Calculated properties

Crystal	Space group	Theory	Result
Y2Ni2Pt5Ga intermetallic	P4/mbm	r2SCAN meta-GGA	states at the Fermi level per eV per atom of its element (Y 4d) 0.32; states at the Fermi level per eV per atom of its element (Ni 3d) 0.88; states at the Fermi level per eV per atom of its element (Pt 5d) 0.42; states at the Fermi level per eV per atom of its element (Ga 4s) 0.051; states at the Fermi level per eV per atom of its element (Ga 4p) 0.57
Er2Al intermetallic	Pnma	r2SCAN meta-GGA	states at the Fermi level per eV per atom of its element (Er 5d) 0.81; states at the Fermi level per eV per atom of its element (Al 3p) 0.32
Ti5MoBi2 intermetallic	I4/mmm	r2SCAN meta-GGA	states at the Fermi level per eV per atom of its element (Ti 3d) 1.20; states at the Fermi level per eV per atom of its element (Mo 4d) 0.33; states at the Fermi level per eV per atom of its element (Bi 6s) 0.030; states at the Fermi level per eV per atom of its element (Bi 6p) 0.14
PtZn2 intermetallic	Pnma	r2SCAN meta-GGA	states at the Fermi level per eV per atom of its element (Pt 5d) 0.17; states at the Fermi level per eV per atom of its element (Zn 3d) 0.006
Ti3NbB4	Pm	r2SCAN meta-GGA	states at the Fermi level per eV per atom of its element (Ti 3d) 0.77; states at the Fermi level per eV per atom of its element (Nb 4d) 0.65; states at the Fermi level per eV per atom of its element (B 2p) 0.072
Nb2Pd intermetallic	P4/nmm	r2SCAN meta-GGA	states at the Fermi level per eV per atom of its element (Nb 4d) 0.81; states at the Fermi level per eV per atom of its element (Pd 4d) 0.24
niobium gold nitride Nb2AuN	Cmcm	r2SCAN meta-GGA	states at the Fermi level per eV per atom of its element (Nb 4d) 0.80; states at the Fermi level per eV per atom of its element (Au 5d) 0.13; states at the Fermi level per eV per atom of its element (N 2p) 0.12
VCr4Ga	C2/m	r2SCAN meta-GGA	states at the Fermi level per eV per atom of its element (V 3d) 0.70; states at the Fermi level per eV per atom of its element (Cr 3d) 0.34; states at the Fermi level per eV per atom of its element (Ga 4s) 0.015; states at the Fermi level per eV per atom of its element (Ga 4p) 0.16
V4Mn5Ru intermetallic	P4/mmm	r2SCAN meta-GGA	states at the Fermi level per eV per atom of its element (V 3d) 0.73; states at the Fermi level per eV per atom of its element (Mn 3d) 0.32; states at the Fermi level per eV per atom of its element (Ru 4d) 0.95
Y6Ge2Te3Se	C2/m	r²SCAN+rVV10	states at the Fermi level per eV per atom of its element (Y 4d) 0.55; states at the Fermi level per eV per atom of its element (Ge 4s) 0.003; states at the Fermi level per eV per atom of its element (Ge 4p) 0.092; states at the Fermi level per eV per atom of its element (Te 5s) 0.003; states at the Fermi level per eV per atom of its element (Te 5p) 0.072; states at the Fermi level per eV per atom of its element (Se 4p) 0.049
CaMg2Pd intermetallic	Cmcm	r2SCAN meta-GGA	states at the Fermi level per eV per atom of its element (Ca 3d) 0.61; states at the Fermi level per eV per atom of its element (Pd 4d) 0.11
Ti6RhSe2	P-62m	r2SCAN meta-GGA	states at the Fermi level per eV per atom of its element (Ti 3d) 0.76; states at the Fermi level per eV per atom of its element (Rh 4d) 0.25; states at the Fermi level per eV per atom of its element (Se 4p) 0.033
HfPd2Au4	C2/m	r2SCAN meta-GGA	states at the Fermi level per eV per atom of its element (Hf 5d) 0.80; states at the Fermi level per eV per atom of its element (Pd 4d) 0.25; states at the Fermi level per eV per atom of its element (Au 5d) 0.090
La5CuIn4 intermetallic	P4/mmm	r2SCAN meta-GGA	states at the Fermi level per eV per atom of its element (La 5d) 0.97; states at the Fermi level per eV per atom of its element (La 4f) 0.098; states at the Fermi level per eV per atom of its element (Cu 3d) 0.17; states at the Fermi level per eV per atom of its element (In 5s) 0.039; states at the Fermi level per eV per atom of its element (In 5p) 0.39
Pt5AuZn6	Cmmm	r2SCAN meta-GGA	states at the Fermi level per eV per atom of its element (Pt 5d) 0.13; states at the Fermi level per eV per atom of its element (Au 5d) 0.042; states at the Fermi level per eV per atom of its element (Zn 3d) 0.007
hafnium tin nitride Hf3SnN2	P63/mmc	r2SCAN meta-GGA	states at the Fermi level per eV per atom of its element (Hf 5d) 0.34; states at the Fermi level per eV per atom of its element (Sn 5s) 0.059; states at the Fermi level per eV per atom of its element (Sn 5p) 0.17; states at the Fermi level per eV per atom of its element (N 2p) 0.070
TiRh8Sn2 intermetallic	Immm	r2SCAN meta-GGA	states at the Fermi level per eV per atom of its element (Ti 3d) 0.29; states at the Fermi level per eV per atom of its element (Rh 4d) 0.54; states at the Fermi level per eV per atom of its element (Sn 5s) 0.028; states at the Fermi level per eV per atom of its element (Sn 5p) 0.18
yttrium cobalt antimonide Y12Co6Sb	Im-3	r2SCAN meta-GGA	states at the Fermi level per eV per atom of its element (Y 4d) 0.52; states at the Fermi level per eV per atom of its element (Co 3d) 0.34; states at the Fermi level per eV per atom of its element (Sb 5s) 0.006; states at the Fermi level per eV per atom of its element (Sb 5p) 0.093
Sc6Rh5Ir	Cmmm	r2SCAN meta-GGA	states at the Fermi level per eV per atom of its element (Sc 3d) 0.17; states at the Fermi level per eV per atom of its element (Rh 4d) 0.23; states at the Fermi level per eV per atom of its element (Ir 5d) 0.18
Ta3Nb4W intermetallic	P4/mmm	r2SCAN meta-GGA	states at the Fermi level per eV per atom of its element (Ta 5d) 1.06; states at the Fermi level per eV per atom of its element (Nb 4d) 1.00; states at the Fermi level per eV per atom of its element (W 5d) 0.72
Y5ScAg6 intermetallic	Cmmm	r2SCAN meta-GGA	states at the Fermi level per eV per atom of its element (Y 4d) 0.84; states at the Fermi level per eV per atom of its element (Sc 3d) 0.94; states at the Fermi level per eV per atom of its element (Ag 4d) 0.060
Pd12Cu5Au intermetallic	C2/m	r2SCAN meta-GGA	states at the Fermi level per eV per atom of its element (Pd 4d) 1.30; states at the Fermi level per eV per atom of its element (Cu 3d) 0.40; states at the Fermi level per eV per atom of its element (Au 5d) 0.53
Ce2HfNbN5	Cmc21	r2SCAN meta-GGA	states at the Fermi level per eV per atom of its element (Ce 5d) 0.084; states at the Fermi level per eV per atom of its element (Ce 4f) 0.61; states at the Fermi level per eV per atom of its element (Hf 5d) 0.073; states at the Fermi level per eV per atom of its element (Nb 4d) 0.099; states at the Fermi level per eV per atom of its element (N 2p) 0.013
LiNiNpS3	P21/m	r2SCAN meta-GGA	states at the Fermi level per eV per atom of its element (Ni 3d) 0.62; states at the Fermi level per eV per atom of its element (Np 6d) 0.062; states at the Fermi level per eV per atom of its element (Np 5f) 0.95; states at the Fermi level per eV per atom of its element (S 3p) 0.17
Y5GeSe4	I4/m	r2SCAN meta-GGA	states at the Fermi level per eV per atom of its element (Y 4d) 0.65; states at the Fermi level per eV per atom of its element (Ge 4s) 0.005; states at the Fermi level per eV per atom of its element (Ge 4p) 0.13; states at the Fermi level per eV per atom of its element (Se 4p) 0.070
BiIn3Te2	I4/mmm	r²SCAN+rVV10	states at the Fermi level per eV per atom of its element (Bi 6s) 0.017; states at the Fermi level per eV per atom of its element (Bi 6p) 0.42; states at the Fermi level per eV per atom of its element (In 5s) 0.19; states at the Fermi level per eV per atom of its element (In 5p) 0.16; states at the Fermi level per eV per atom of its element (Te 5s) 0.019; states at the Fermi level per eV per atom of its element (Te 5p) 0.22
palladium copper antimonide PdCuSb4	P21/c	r2SCAN meta-GGA	states at the Fermi level per eV per atom of its element (Pd 4d) 0.20; states at the Fermi level per eV per atom of its element (Cu 3d) 0.17; states at the Fermi level per eV per atom of its element (Sb 5s) 0.061; states at the Fermi level per eV per atom of its element (Sb 5p) 0.52
scandium lead carbide Sc3PbC	Pm-3m	r2SCAN meta-GGA	states at the Fermi level per eV per atom of its element (Sc 3d) 0.80; states at the Fermi level per eV per atom of its element (Pb 6s) 0.001; states at the Fermi level per eV per atom of its element (Pb 6p) 0.009; states at the Fermi level per eV per atom of its element (C 2p) 0.035
hafnium zirconium iridium nitride Hf2ZrIrN	Cmcm	r2SCAN meta-GGA	states at the Fermi level per eV per atom of its element (Hf 5d) 0.44; states at the Fermi level per eV per atom of its element (Zr 4d) 0.43; states at the Fermi level per eV per atom of its element (Ir 5d) 0.48; states at the Fermi level per eV per atom of its element (N 2p) 0.046
Li4Pt intermetallic	I4/m	r2SCAN meta-GGA	states at the Fermi level per eV per atom of its element (Pt 5d) 0.11
titanium molybdenum silicide Ti2Mo3Si4	P21/c	r2SCAN meta-GGA	states at the Fermi level per eV per atom of its element (Ti 3d) 1.06; states at the Fermi level per eV per atom of its element (Mo 4d) 1.03; states at the Fermi level per eV per atom of its element (Si 3p) 0.10
TaNi4Ir	F-43m	r2SCAN meta-GGA	states at the Fermi level per eV per atom of its element (Ta 5d) 0.49; states at the Fermi level per eV per atom of its element (Ni 3d) 0.54; states at the Fermi level per eV per atom of its element (Ir 5d) 0.73